First-principles data

tetragonal AgPd2Zn [No. 123]; r²SCAN; bulk modulus B 145 GPa
hexagonal AsBO3Sr3 [No. 194]; GGA-PBEsol; bulk modulus B 59 GPa
tetragonal Ag12GeO16S2Sn [No. 119]; MACE-MPA-0 (machine-learned potential); bulk modulus B 58 GPa
rhombohedral AgAu4SiZn2 [No. 166]; r²SCAN; bulk modulus B 107 GPa
Hf2ZrN4 [Pnma]; r2SCAN+rVV10; bulk modulus B 221 GPa
tetragonal Pd5SZn [No. 123]; r²SCAN; bulk modulus B 163 GPa
monoclinic CoGe2Rh [No. 14]; r²SCAN; bulk modulus B 157 GPa
tetragonal Co4ScSn6 [No. 121]; r²SCAN; bulk modulus B 114 GPa
orthorhombic PSiTe2Y4 [No. 74]; r²SCAN; bulk modulus B 71 GPa
tetragonal Ba2F2HgMgP2 [No. 115]; r2SCAN+rVV10; bulk modulus B 56 GPa
trigonal C2OsRe2W [No. 156]; r²SCAN; bulk modulus B 410 GPa
tetragonal CoIr9Ti2 [No. 123]; r²SCAN; bulk modulus B 320 GPa
rhombohedral HfN4V2Zr [No. 160]; PET-OMat-S (machine-learned potential); bulk modulus B 239 GPa
YScSeS [Pm]; GGA-PBEsol; bulk modulus B 95 GPa
tetragonal NbRu5Sc4 [No. 123]; r²SCAN; bulk modulus B 169 GPa
orthorhombic Mg5Pd6Sn [No. 65]; r²SCAN; bulk modulus B 110 GPa